| Formula | Space group | System | measured | Functional | Remark | Result |
|---|---|---|---|---|---|---|
| In3Ga2Te5 | I4/mmm | (110) surface, 6.1 Å film | - | DFT-LDA | doubtful: it includes the strain energy of another functional's geometry | surface energy γ 0.3 J m⁻² |
| Rb2DyYS4 | P2/m | - | - | HSE06 hybrid DFT | 4f levels left out | calculated smallest direct gap 3.22 eV |
| orthorhombic B2CrO6 | Pnma | - | - | r2SCAN meta-GGA | - | volume per atom 13 Å3/atom |
| In0.1875Al0.8125As0.625Sb0.375/InP on InP(001) | - | - | - | HSE06 + SOC | - | E_c(InP) - E_c(In0.1875Al0.8125As0.625Sb0.375) -0.696 eV; E_v(In0.1875Al0.8125As0.625Sb0.375) - E_v(InP) 0.494 eV; calculated bandgap of In0.1875Al0.8125As0.625Sb0.375 1.586 eV; calculated bandgap of InP 1.384 eV |
| Cr2S3 | P-31c | - | - | r2SCAN meta-GGA | - | ratio of bulk to shear moduli (K/G) 1.35; compressional wave velocity 6.20 km/s; transverse sound velocity 3.78 km/s; average sound speed v_avg 4.18 km/s; Debye temperature θ_D 481 K; minimum lattice thermal conductivity 1.1 W/m·K |
| KLiReBr6 | P-31c | - | - | r²SCAN+rVV10 shifted to the HSE06 gap | - | energy at which direct absorption first reaches 1 per micrometre 2.96 eV; calculated offset of the absorption onset above the band gap 0.10 eV; energy at which direct absorption first reaches 10 per micrometre 3.10 eV; absorption coefficient at 589 nm from direct transitions 0.00 per μm; ideal solar cell efficiency for a 0.5 μm thick absorber with direct absorption only 3.9 % |
| orthorhombic La2PdSe3 | Pnma | - | - | r²SCAN+rVV10 | - | formation energy per atom -1.9 eV atom⁻¹ |
| ZrSi2 | Cmcm | (010) surface, ending in Si over Zr | ZrSi2 (Cmcm): work function 3.95 eV | r2SCAN meta-GGA | - | work function Φ 4.2 eV |
| tetragonal Co4Ir | I4/m | - | - | r2SCAN meta-GGA | - | volume-normalised absorption cross-section of a small spherical particle in water over 400–700 nm 12 μm²/μm³; volume-normalised absorption cross-section of a small spherical particle in water over 700–1350 nm 3.9 μm²/μm³ |
| monoclinic C8H16N2O2 | P2_1/c | - | - | r²SCAN+rVV10 shifted to the HSE06 gap | - | refractive index at 42° from [001] at a wavelength of 589 nm 1.57; real part of the refractive index for E ∥ b at 589 nm 1.58; refractive index at 589 nm in a direction 18° from the a axis 1.66 |
| monoclinic AuSrTe3Y | P2_1/m | - | - | r²SCAN+rVV10 | - | calculated minimum direct band gap with spin-orbit coupling 0.64 eV |
| tetragonal AlNi4Zr5 | P4/m | - | - | r2SCAN meta-GGA | - | C16 -4.6 GPa |
| Mn4Si3P | R3 | - | - | r2SCAN meta-GGA | - | bulk elastic modulus 186 GPa |
| cubic carbon (C) | Fd-3m | Sn(C)–Si(C) center | - | HSE06 hybrid DFT | Si_C–Sn_C(-2) may not be converged | E_b (positive means attraction) for (Si(C)-Sn(C)) (q = -2) from Si(C) (q = 0) + Sn(C) (q = 0) + 2 e⁻ -1.96 eV |
| K3NaFeCl6 | C2/c | - | - | r²SCAN+U+rVV10 | - | T_CW -1.9 K |
| tetragonal CdSTe2Zn2(100) | I-4m2 | thickness t = 8.4 Å | - | HSE06 hybrid DFT | - | surface ionization potential 5.7 eV |